First-principles data

Formula, Space group, Functional, Result
tetragonal intermetallic MnRh6Zn, "P4/mmm, tetragonal", r2SCAN meta-GGA, (ρλ)_max (worst transport axis) 9.42 ×10⁻¹⁶ Ω m²
tetragonal intermetallic AgAu14Al, "P4/mmm, tetragonal", r2SCAN meta-GGA, (ρλ)_max (worst transport axis) 11.3 ×10⁻¹⁶ Ω m²
tetragonal intermetallic Y2Pt4Ga3Sn, "P-4m2, tetragonal", r2SCAN meta-GGA, (ρλ)_max (worst transport axis) 28.9 ×10⁻¹⁶ Ω m²
monoclinic scandium manganese aluminum carbide (Sc2Mn4Al3C3), "C2/c, monoclinic", r2SCAN meta-GGA, (ρλ)_max (worst transport axis) 119 ×10⁻¹⁶ Ω m²; spin polarization of the current 9 %
orthorhombic intermetallic Y2CoNi, "Amm2, orthorhombic", r2SCAN meta-GGA, (ρλ)_max (worst transport axis) 184 ×10⁻¹⁶ Ω m²
CaHf2Rh3, P4/mmm, r2SCAN meta-GGA, (ρλ)_max (worst transport axis) 17.7 ×10⁻¹⁶ Ω m²
monoclinic intermetallic WFe3Ir4, "C2/m, monoclinic", r2SCAN meta-GGA, (ρλ)_max (worst transport axis) 16.1 ×10⁻¹⁶ Ω m²; spin polarization of the current 32 %
monoclinic titanium vanadium carbide (Ti2V2C3), "C2/m, monoclinic", r2SCAN meta-GGA, (ρλ)_max (worst transport axis) 23.9 ×10⁻¹⁶ Ω m²
tetragonal intermetallic Y2Pd2Sn, "P4/mbm, tetragonal", r2SCAN meta-GGA, (ρλ)_max (worst transport axis) 21.5 ×10⁻¹⁶ Ω m²
monoclinic intermetallic La12Co5Pt, "C2/m, monoclinic", r2SCAN+rVV10, (ρλ)_max (worst transport axis) 34.6 ×10⁻¹⁶ Ω m²; spin polarization of the current -4 %
HfNbMoZn, P4mm, r2SCAN meta-GGA, (ρλ)_max (worst transport axis) 14.5 ×10⁻¹⁶ Ω m²
monoclinic yttrium magnesium carbide (Y8MgC4), "C2/m, monoclinic", r2SCAN meta-GGA, (ρλ)_max (worst transport axis) 106 ×10⁻¹⁶ Ω m²; spin polarization of the current 5 %